DFT (r2SCAN) run on ordered AlP0.25Sb0.75 (No. 115) finished: unit cell volume (8 atoms) = 215.9 Å³
DFT (r2SCAN) run on BeZrIrAl (No. 215) finished: unit cell volume = 241.0 Å³, number of formula units Z = 4
DFT (r2SCAN) run on SrZr2O5 (No. 33) finished: unit cell volume (Z = 4) = 398.1 Å³
r²SCAN+rVV10 run on ScInSe3 (P2/c) finished: unit cell volume = 1989 Å³, number of formula units Z = 16